crystal & space group & system & method & remark & result \\
\hline
hexagonal NbCu₂ & P6/mmm, no. 191 & - & DFT-HSE06 & - & minimum optical phonon frequency ω_min at the Γ point (imaginary modes negative) 106.4 cm^-1 \\
tetragonal YScSi & I4/mmm, no. 139 & - & DFT-r2SCAN & - & minimum optical phonon frequency ω_min at the Γ point (imaginary modes negative) 119.4 cm^-1 \\
cubic Zn₂Ti₃O₈ & - & F substituting for O, site 24e at 0.11 0.14 0.39 & r2SCAN with HSE06 band edges & further charges may be stable & no. of unpaired electrons for defect charge +1 0.00; no. of unpaired electrons for defect charge 0 1 \\
tetragonal Rb₃TiF₇ & P4/mbm, no. 127 & holes & HSE06 + SOC & The holes are so heavy that they may hop rather than move in bands, which the calculation assumes & Seebeck coefficient (1e+18 cm⁻³ doping, 600 K) 858 uV/K; Seebeck coefficient (1e+19 cm⁻³ doping, 600 K) 660 uV/K; Seebeck coefficient (1e+20 cm⁻³ doping, 600 K) 461 uV/K; Seebeck coefficient (1e+21 cm⁻³ doping, 600 K) 260 uV/K \\
hexagonal CaAlAsO & P6₃mc, no. 186 & - & DFT-r2SCAN & - & volume 18.5 A^3/atom \\
Sm2RuGe2 & C2/m & - & DFT-r2SCAN & - & modulus of rigidity (G) 49.6 GPa; modulus of elasticity 127 GPa; ν 0.27; D_calc 8.40 g/cc; inverse volume compressibility 92.8 GPa; Ranganathan–Ostoja-Starzewski anisotropy index 0.35 \\
orthorhombic Au₂O(SeO₃)₂ & Pba2, no. 32 & - & r2SCAN and r2SCAN+rVV10 & signs depend on the cell's orientation & electro-optic tensor element r33 -1.44 pm/V; electro-optic tensor element r42 -1.06 pm/V; electro-optic tensor element r23 -0.77 pm/V; electro-optic tensor element r51 -0.63 pm/V; electro-optic tensor element r13 -0.18 pm/V \\
rhombohedral Ba₂Pd₆GaB & R-3m, no. 166 & - & DFT-r2SCAN & - & abs(CQ) for Pd 120 MHz; highest NQR transition frequency for Pd 35.5 MHz; principal EFG component Vzz at the Ga site -13.8 ×10²¹ V/m²; EFG asymmetry (Ga) 0.00; abs(CQ) for Ga 57.0 MHz; highest NQR transition frequency for Ga 28.5 MHz \\
tetragonal Ba₃Ta₄MoO₁₅ & P4/mbm, no. 127 & - & r2SCAN+U & - & minimum Ta–O interatomic distance 1.89 angstrom; minimum Mo–O interatomic distance 1.98 angstrom; minimum Ba–O interatomic distance 2.79 angstrom \\
trigonal SnGeSiO₆ & P312, no. 149 & - & DFT-PBEsol & - & minimum optical phonon frequency ω_min at the Γ point (imaginary modes negative) 200.2 cm^-1 \\
Mg2Zr & Cmcm & - & DFT-r2SCAN & - & energy width ΔE of the hyperbolic window 0.00 eV; absorptive part ε2 of the interband dielectric function averaged from 800 to 2500 nm 53 \\
monoclinic BaV₂TeO₈ & C2/m, no. 12 & - & DFT-r2SCAN & - & mean net atomic charge of Ba from Bader analysis 1.71 e; mean net atomic charge of V from Bader analysis 2.24 e; mean net atomic charge of Te from Bader analysis 2.58 e; mean net atomic charge of O from Bader analysis -1.10 e \\
monoclinic Sc₄BiSbSe₂ & P2/m, no. 10 & - & DFT-r2SCAN & - & calculated electronic band gap 0.00 eV \\
monoclinic Na₂CeCdO₄ & P2/m, no. 10 & at 300 K & DFT-r2SCAN & - & median free path of the heat carriers 15 nm; median heat-carrier speed 2.8 km s⁻¹; median lifetime of the phonons responsible for heat conduction 4.8 ps \\
Sc2NiIr & P4/mmm & - & DFT-r2SCAN & - & reflectance at 450 nm 32 %; reflectance at 550 nm 38 %; reflectance at 633 nm 49 %; reflectance at 650 nm 53 % \\
trigonal Hf₂TiTe₆ & P-3m1, no. 164 & +2% biaxial strain in the (0001) plane & r2SCAN+D3(BJ) & - & minimum optical phonon frequency ω_min at the Γ point (imaginary modes negative) 18.33 cm^-1 \\
tetragonal CaIr₂Al₂ & P4/nmm, no. 129 & - & DFT-r2SCAN & - & mean Bader basin volume V_Bader of Ca 13.1 Å^3; mean Bader basin volume V_Bader of Ir 32.0 Å^3; mean Bader basin volume V_Bader of Al 6.5 Å^3 \\
monoclinic C₂H₃O₇PU & P2₁/c, no. 14 & U 4f core level, reference: uranium, in space group 63 & DFT-r2SCAN & - & binding energy relative to the valence band maximum 379.76 eV; BE shift 2.36 eV; core-level binding energy shift due to initial-state effects -0.20 eV; final-state contribution to the CLS 2.56 eV \\
CaMg6ZnO8 & P4/mmm & - & DFT-r2SCAN & - & mass-specific isochoric heat capacity at 298 K 0.817 J g⁻¹ K⁻¹ \\
chinleite-(Nd) (NaNd(SO₄)₂·H₂O) & - & - & DFT-r2SCAN & - & abs(CQ) for H 0.288 MHz; highest NQR transition frequency for H 0.224 MHz; principal EFG component Vzz at the S site -0.29 ×10²¹ V/m²; EFG asymmetry (S) 0.89; abs(CQ) for S 0.489 MHz; highest NQR transition frequency for S 0.275 MHz \\
orthorhombic CaMg₃AsSe₂Cl & Immm, no. 71 & - & PET-OMAD-S (machine-learned potential) & - & bulk modulus 51 GPa \\
Sc3NS2 & P-3m1 & - & DFT-r2SCAN & - & 400–700 nm absorption cross section per volume of a sphere in water in the small-particle limit 29 μm²/μm³; 700–1350 nm absorption cross section per volume of a sphere in water in the small-particle limit 15 μm²/μm³ \\
film of CsCl-type TbZn (110) on X₁-La₂SiO₅ (100) & - & - & r2SCAN+rVV10 with HSE06 band edges & this method failed a lab check: a barrier's change between two metals on one substrate; 4f levels left out & Schottky barrier to the valence band 5.20 eV \\
tetragonal Mg₆ZnGa & I4/mmm, no. 139 & - & DFT-r2SCAN & - & reflectance at 450 nm 89 %; reflectance at 550 nm 88 %; reflectance at 633 nm 88 %; reflectance at 650 nm 87 % \\
monoclinic C₄H₁₀Hg₂O₆P₂ & P2₁/c, no. 14 & - & r2SCAN+rVV10 shifted to the HSE06 gap & - & long-wavelength refractive index 1.79; ion-clamped dielectric constant 3.20; index of refraction at 589 nm 1.83; optical anisotropy Δn in the long-wavelength limit 0.139; refractive-index anisotropy at 589 nm 0.165; Abbe number 30 \\
Ta2VRu & P4/mmm & - & DFT-r2SCAN & - & lightness in the CIE L*a*b* color space 82; CIE a* -2; CIELAB b* (+ yellow, − blue) 3; CIELAB chroma C* 3 \\
Cs6ReP4 & P63mc & - & DFT-HSE06 & - & calculated electronic band gap 0.00 eV \\
monoclinic Rb₂KTlCl₆ & P2₁/c, no. 14 & - & DFT-HSE06 & - & calculated electronic band gap 3.89 eV \\
cubic Cs₂ZnPdF₆ & Fm-3m, no. 225 & - & DFT-r2SCAN & - & principal EFG component Vzz at the Cs site -0.026 ×10²¹ V/m²; EFG asymmetry (Cs) 0.00; abs(CQ) for Cs 0.0022 MHz; highest NQR transition frequency for Cs 0.0005 MHz; principal EFG component Vzz at the Zn site 0.128 ×10²¹ V/m²; EFG asymmetry (Zn) 0.00 \\
V4Zn5 & I4/mmm & - & DFT-r2SCAN & - & frequency of the highest phonon mode 306 cm^-1; phonon band centre 182 cm^-1; Debye temperature ΘD based on the mean phonon frequency ⟨ω⟩ 349 K; largest phonon band gap 0 cm^-1; zero-point energy (ZPE) 33.8 meV atom⁻¹; mass-specific isochoric heat capacity at 298 K 0.394 J g⁻¹ K⁻¹ \\
P63/mmc Lu(0001) on Pnma SrY2O4(100) & - & - & r2SCAN+rVV10 & - & closest atomic contact across the interface 2.07 angstrom; interface dipole potential 2.99 eV \\
rhombohedral BaGeF₆ (11-20) deposited on tetragonal AlGaAs₂ (100) [zincblende (110)] & - & - & r2SCAN+rVV10 & - & work of separation 0.22 J m-2; closest atomic contact across the interface 1.91 angstrom; interface dipole potential -0.85 eV \\